Computed values

Crystal  Space group  Functional  Result
CH2N6O2  P-1, no. 2  r2SCAN+rVV10  elastic modulus c24 1.5 GPa; elastic modulus c25 0.0 GPa; elastic modulus c26 4.0 GPa; elastic modulus c34 -1.3 GPa; elastic modulus c35 1.3 GPa; elastic modulus c36 -3.5 GPa
Mg2MnSc2S6  C2/m, no. 12  DFT-r2SCAN  elastic modulus c44 38.2 GPa; elastic modulus c55 45.9 GPa; elastic modulus c66 43.9 GPa; elastic modulus c15 -4.0 GPa; elastic modulus c25 -1.3 GPa; elastic modulus c35 -0.7 GPa
MgIrPdGa  Pmmm  DFT-r2SCAN  elastic modulus c44 7.7 GPa; elastic modulus c55 86.2 GPa; elastic modulus c66 97.3 GPa
SrAuSn2  P2_1/m, no. 11  DFT-r2SCAN  elastic modulus c44 32.2 GPa; elastic modulus c55 20.6 GPa; elastic modulus c66 27.9 GPa; elastic modulus c15 1.3 GPa; elastic modulus c25 6.9 GPa; elastic modulus c35 -3.5 GPa
NaEuMo2O8 (sodium europium molybdate)  I-4, no. 82  DFT-r2SCAN  elastic modulus c16 15.4 GPa
Ti3Ni4Bi2Sb2  I-42m  DFT-r2SCAN  elastic modulus c11 200 GPa; elastic modulus c12 79.6 GPa; elastic modulus c13 75.6 GPa; elastic modulus c33 192 GPa; elastic modulus c44 61.0 GPa; elastic modulus c66 66.5 GPa
G-phase Ta6Ni16Ge7  -  DFT-r2SCAN  elastic modulus c11 363 GPa; elastic modulus c12 160 GPa; elastic modulus c44 105 GPa
C6O2F4 (fluoranil)  P2_1/c, no. 14  r2SCAN+rVV10  elastic modulus c46 2.6 GPa
AuGeAs  C2  DFT-r2SCAN  elastic modulus c44 64.2 GPa; elastic modulus c55 61.6 GPa; elastic modulus c66 22.2 GPa; elastic modulus c15 -26.7 GPa; elastic modulus c25 -5.0 GPa; elastic modulus c35 -49.8 GPa
NiRh2Ga3  P4/mmm  DFT-r2SCAN  elastic modulus c11 244 GPa; elastic modulus c12 165 GPa; elastic modulus c13 181 GPa; elastic modulus c33 244 GPa; elastic modulus c44 85.9 GPa; elastic modulus c66 87.3 GPa
C10H19NO6  P1, no. 1  r2SCAN+rVV10  elastic modulus c11 22.0 GPa; elastic modulus c12 12.3 GPa; elastic modulus c13 13.1 GPa; elastic modulus c22 37.9 GPa; elastic modulus c23 12.2 GPa; elastic modulus c33 54.9 GPa
Al2Si2O5(OH)4  Cc, no. 9  r2SCAN+rVV10  elastic modulus c11 149 GPa; elastic modulus c12 36.2 GPa; elastic modulus c13 11.9 GPa; elastic modulus c22 161 GPa; elastic modulus c23 19.4 GPa; elastic modulus c33 103 GPa
EuAl2S4 (europium thioaluminate)  Cccm, no. 66  DFT-r2SCAN  elastic modulus c44 18.9 GPa; elastic modulus c55 25.1 GPa; elastic modulus c66 29.2 GPa
Y6ZnTe3Se2  C2/m, no. 12  r2SCAN+rVV10  elastic modulus c11 119 GPa; elastic modulus c12 33.8 GPa; elastic modulus c13 49.9 GPa; elastic modulus c22 118 GPa; elastic modulus c23 49.2 GPa; elastic modulus c33 106 GPa
La4RhGa3  Pmm2  DFT-r2SCAN  elastic modulus c44 14.6 GPa; elastic modulus c55 14.1 GPa; elastic modulus c66 32.6 GPa
Mg2Ni3Ga2  R-3m, no. 166  DFT-r2SCAN  elastic modulus c11 179 GPa; elastic modulus c12 71.8 GPa; elastic modulus c13 57.8 GPa; elastic modulus c33 216 GPa; elastic modulus c44 27.4 GPa; elastic modulus c14 3.1 GPa
ScMg2Pt9  P4/mmm, no. 123  DFT-r2SCAN  elastic modulus c11 296 GPa; elastic modulus c12 168 GPa; elastic modulus c13 167 GPa; elastic modulus c33 292 GPa; elastic modulus c44 115 GPa; elastic modulus c66 115 GPa
La6SnAs2Te3  C2/m, no. 12  r2SCAN+rVV10  elastic modulus c46 -9.8 GPa
TiV2Te6  C2/m, no. 12  r2SCAN+rVV10  elastic modulus c46 6.4 GPa
Y4ZnGa3  Imm2, no. 44  DFT-r2SCAN  elastic modulus c11 95.1 GPa; elastic modulus c12 59.6 GPa; elastic modulus c13 43.6 GPa; elastic modulus c22 116 GPa; elastic modulus c23 37.2 GPa; elastic modulus c33 136 GPa
Ba2AuBi2  C2/m, no. 12  r2SCAN+rVV10  elastic modulus c11 59.0 GPa; elastic modulus c12 21.9 GPa; elastic modulus c13 18.9 GPa; elastic modulus c22 73.0 GPa; elastic modulus c23 30.1 GPa; elastic modulus c33 53.8 GPa
NH4VO(PO4)·H2O  P2_1, no. 4  r2SCAN+U+rVV10  elastic modulus c44 16.8 GPa; elastic modulus c55 10.3 GPa; elastic modulus c66 15.4 GPa; elastic modulus c15 -4.0 GPa; elastic modulus c25 -0.9 GPa; elastic modulus c35 0.0 GPa
Yb(OH)2Cl  P2_1/m, no. 11  r2SCAN+rVV10  elastic modulus c11 120 GPa; elastic modulus c12 51.3 GPa; elastic modulus c13 20.6 GPa; elastic modulus c22 164 GPa; elastic modulus c23 41.5 GPa; elastic modulus c33 98.6 GPa
CrAlSi  Fdd2, no. 43  DFT-r2SCAN  elastic modulus c44 81.2 GPa; elastic modulus c55 109 GPa; elastic modulus c66 105 GPa